First-principles data

DFT-PBEsol run on VPSe (space group Immm) finished: magnetic moment = 0.27 μB/formula unit